Computed values

[r²SCAN+D3(BJ)] WMoS₃Te [P3m1], constrained to the WVS₃Te lattice: minimum optical phonon frequency ω_min at the Γ point (imaginary modes negative) = 32.97 1/cm
[DFT-r2SCAN] Al₂NP [Pmn2₁]: minimum optical phonon frequency ω_min at the Γ point (imaginary modes negative) = 108.5 1/cm, directionally averaged lattice thermal conductivity κL at room temperature = 35.55 W/m·K, orientation-averaged phonon thermal conductivity at room temperature for isotopically pure material = 35.56 W/m·K
[DFT-r2SCAN] BaAg₂O₂ [I4₁/amd]: minimum optical phonon frequency ω_min at the Γ point (imaginary modes negative) = 33.71 1/cm
[MACE-MPA-0 (machine-learned potential)] Cd₂ZnSSe₂ [P3m1]: minimum optical phonon frequency ω_min at the Γ point (imaginary modes negative) = 31.37 1/cm
[DFT-PBEsol] Mg4HgSe2Te3 [Imm2]: minimum optical phonon frequency ω_min at the Γ point (imaginary modes negative) = 22.25 1/cm
[PET-OMAD-S (machine-learned potential)] Mg3Hg3Se5Te [P3m1]: minimum optical phonon frequency ω_min at the Γ point (imaginary modes negative) = 13.95 1/cm
[DFT-r2SCAN] Sc₂GaP [Cmcm]: minimum optical phonon frequency ω_min at the Γ point (imaginary modes negative) = 82.34 1/cm
[PET-OMat-S (machine-learned potential)] Pd₅PtAg₂ [P2/m]: minimum optical phonon frequency ω_min at the Γ point (imaginary modes negative) = 59.56 1/cm
[SevenNet-0 (machine-learned potential)] MgSnS₂ [R-3m], at p = 2 GPa: minimum optical phonon frequency ω_min at the Γ point (imaginary modes negative) = 30.07 1/cm
[DFT-r2SCAN] BeHg₂Zn₂Se₅ [I-4m2]: minimum optical phonon frequency ω_min at the Γ point (imaginary modes negative) = 22.00 1/cm
[PET-MAD-S 1.6 (machine-learned potential)] Ti₂MoRu₉ [P-3m1]: minimum optical phonon frequency ω_min at the Γ point (imaginary modes negative) = 88.03 1/cm
[HSE12s] Y₃PdAg₂ [P-3m1], constrained to the Y₃PdZn₂ lattice: minimum optical phonon frequency ω_min at the Γ point (imaginary modes negative) = 44.77 1/cm